{"formula": "Ga2AlP2Sb", "sg": "Cm", "xc": "PBEsol", "unit cell volume [Å³]": 272.8, "number of formula units Z": 2}
{"formula": "rhombohedral magnesium germanium nitride", "sg": "R-3m", "xc": "PET-OMat-S (machine-learned potential)", "volume of the conventional unit cell (hexagonal axes, Z = 3) [Å³]": 116.5}